First-principles data

At the DFT (r2SCAN) level, Ag2ZnGa (space group P4/mmm) shows a permittivity at 633 nm (ε1) of -21 and a permittivity at 633 nm (ε2) of 22.
At the DFT (r2SCAN) level, FePdPtRh (space group I-4m2) shows a permittivity at 633 nm (ε1) of -11 and a permittivity at 633 nm (ε2) of 36.